Simulation summary

β-FeB$_4$O$_7$ by r2SCAN+U -> magnetic moment 0.00 μ_B/atom
AgNi$_2$S$_4$ in Fd-3m by DFT-r2SCAN -> η$_Q$(S) 0.00, magnitude of the S quadrupole coupling constant 0.613 MHz, maximum sulfur nuclear quadrupole resonance (NQR) frequency 0.306 MHz
CuSb$_6$O$_8$(SO$_4$)$_2$ (01-1) in P-1, outermost layer O, subsurface OS by r2SCAN+rVV10 -> computed energy gap at the surface 1.26 eV
C15H17N3O in P-1 by r2SCAN+rVV10 -> bulk modulus 13 GPa
A15 niobium-germanium, +3% axial strain in the [001] direction by OFR2 (remark: doubtful) -> strain energy 4.173 meV per atom
Ag$_2$SnTe$_2$S in Cmc2$_1$, point defect F$_{\mathrm{Te}}$ by r2SCAN+rVV10 with HSE06 band edges -> (+1/−1) thermodynamic transition level above the valence band edge 0.26 eV, (+1/−1) thermodynamic transition level below the conduction band edge 0.33 eV
ScZrVNi$_3$ in R3m by DFT-r2SCAN -> Curie point temperature 107 K, mean-field transition temperature T$_{MF}$ 126 K, T$_{CW}$ 126 K, total magnon bandwidth W$_{mag}$ 69 meV
CuCoMnO4 in P4122 by r2SCAN+U -> closest Co–O contact distance 1.92 Å, closest Mn–O contact distance 1.93 Å, closest Cu–O contact distance 1.96 Å
ordered Sn$_{0.125}$Ge$_{0.125}$Si$_{0.75}$ in P1 by DFT-PBEsol -> average volume per atom 21.9 Å3/atom
PdNi$_2$InSb in P3m1, at a pressure of 10 GPa by DFT-r2SCAN -> density of electronic states g(E) within roughly 0.2 eV on either side of the Fermi level 0.471 states/eV per atom
NbNi3 on CdTe(110) by DFT-r2SCAN -> interfacial energy γ 1.06 J/m2
Nb$_3$O$_7$F in Cm by DFT-r2SCAN -> Nb 4d orbital occupancy per atom 2.4, DOS-weighted average of E − E$_{VBM}$ over occupied Nb 4d states -3.84 eV, O 2p orbital occupancy per atom 4.8, DOS-weighted average of E − E$_{VBM}$ over occupied O 2p states -2.50 eV, F 2p orbital occupancy per atom 5.6, DOS-weighted average of E − E$_{VBM}$ over occupied F 2p states -4.04 eV
MgO(100)/BeS(100) by r2SCAN+rVV10 with HSE06 band edges -> valence band offset of MgO with respect to BeS -2.15 eV, conduction band offset of MgO with respect to BeS 0.468 eV
Ca2Al2O5 in Fmmm, interstitial O, in the growth that favours it most by r2SCAN with HSE06 band edges (remark: further charges may be stable) -> E$_{form}$ at the VBM (q = 0) 2.13 eV, E$_{form}$ at the VBM (q = -1) 4.31 eV, E$_{form}$ at the VBM (q = -2) 6.59 eV
Ag$_3$AsO$_4$ (silver arsenate) in P-43n, point defect Ta$_{\mathrm{As}}$, 1 out of 4 by DFT-HSE06 -> substitution energy -4.33 eV
Zn4BeS5 in I-4m2, Al on Zn's site, site 4e at 0 0 0.2 by r2SCAN with HSE06 band edges (remark: further charges may be stable) -> (+1/−1) thermodynamic transition level above the valence band edge 3.61 eV, (+1/−1) thermodynamic transition level below the conduction band edge 0.14 eV
Ag$_3$Zn$_3$Ga$_2$ (010) in C2/m, 5.1 Å thick by DFT (LDA) (remark: doubtful: it includes the strain energy of another functional's geometry) -> surface energy σ 1.32 J/m2
SiC$_2$N$_4$ in Pn-3m by DFT-HSE06 -> electron effective mass 1.13 m_e
HfS$_2$ (hafnium disulfide) in R-3m by r2SCAN with spin–orbit coupling (remark: The undoped crystal's own electrons and holes change the coefficient by 10 μV/K or more up to 10¹⁸ per cm³ at 900 K, and the second set's often at heavier doping and lower temperature too. Those values hang on the gap, and on giving electrons and holes the same relaxation time. r2SCAN usually makes a gap too narrow. HSE06 gives these bands a gap of 1.80 eV) -> intrinsic electrical conductivity in the a direction divided by the relaxation time at 600 K 5.6e-05 ×10¹⁸ per Ω m s, intrinsic electrical conductivity in the a direction divided by the relaxation time at 900 K 0.0070 ×10¹⁸ per Ω m s, intrinsic c-axis conductivity per unit relaxation time (σ$_c$/τ) at T = 600 K 5.4e-05 ×10¹⁸ per Ω m s, intrinsic c-axis conductivity per unit relaxation time (σ$_c$/τ) at T = 900 K 0.0052 ×10¹⁸ per Ω m s
MgP$_4$ (magnesium tetraphosphide) in P2$_1$/c, electron trapped by its own lattice distortion by DFT-r2SCAN (remark: no self-trapped carrier was found) -> polaron binding energy 0.00 eV
wurtzite CdTe in P63mc by r2SCAN's bands fitted to HSE06's (with spin-orbit coupling) -> E$_g$ used (HSE06+SOC) 1.32 eV
Cu$_3$SeAt in Cm by r2SCAN+rVV10 -> energy above the convex hull 37 meV per atom, volumetric mass density 7.60 g/cm³, formation energy with SOC -0.028 eV/atom
ZnGa$_4$Sn in C2/m by DFT-r2SCAN -> electric field gradient V$_{zz}$ at Zn -2.36 ×10²¹ V/m², η$_Q$(Zn) 0.79, magnitude of the Zn quadrupole coupling constant 6.98 MHz, maximum zinc nuclear quadrupole resonance (NQR) frequency 1.91 MHz, electric field gradient V$_{zz}$ at Sn 3.12 ×10²¹ V/m², η$_Q$(Sn) 0.30
Nb$_2$Mo$_2$CN$_3$ in P3m1, -2.4% axial strain in the [0001] direction by DFT-r2SCAN -> density of electronic states g(E) within roughly 0.2 eV on either side of the Fermi level 0.403 states/eV per atom, strain energy 11.41 meV per atom, axial stress under uniaxial loading (tensile positive) -14.26 GPa